Within r²SCAN, Mg2ZnSn2 in Ibam is found to have a first-neighbor distance r(Zn–Sn) of 2.80 angstrom and a first-neighbor distance r(Mg–Zn) of 2.96 angstrom. Within r²SCAN, ilmenite NaBiO3 in R-3 is found to have a first-neighbor distance r(Bi–O) of 2.09 angstrom and a first-neighbor distance r(Na–O) of 2.35 angstrom. HfZr3BN3 in Pm-3m, cubic was studied in r²SCAN, where its first-neighbor distance r(Hf–N) equals 2.32 angstrom and its first-neighbor distance r(Zr–B) equals 2.32 angstrom. Within r²SCAN, MgPdAu4 in C2/m is found to have a first-neighbor distance r(Mg–Au) of 2.86 angstrom and a first-neighbor distance r(Pd–Au) of 2.86 angstrom. Er6MnTe2 in P-62m, hexagonal was studied in r2SCAN+rVV10, where its first-neighbor distance r(Er–Mn) equals 2.82 angstrom and its first-neighbor distance r(Er–Te) equals 3.16 angstrom. Within r2SCAN+rVV10, Cs2TlTeSe in P2_1/m, monoclinic is found to have a first-neighbor distance r(Tl–Se) of 2.69 angstrom, a first-neighbor distance r(Tl–Te) of 3.10 angstrom and a first-neighbor distance r(Cs–Se) of 3.50 angstrom. V6Zn7 in R-3m was studied in r²SCAN, where its smallest vanadium–vanadium separation d_min equals 2.12 angstrom, its smallest zinc–zinc separation d_min equals 2.41 angstrom and its first-neighbor distance r(V–Zn) equals 2.70 angstrom. Rb3Tb2TmTe6 in C2/m, monoclinic was studied in r2SCAN+rVV10, where its first-neighbor distance r(Tm–Te) equals 3.06 angstrom, its first-neighbor distance r(Tb–Te) equals 3.10 angstrom and its first-neighbor distance r(Rb–Te) equals 3.60 angstrom.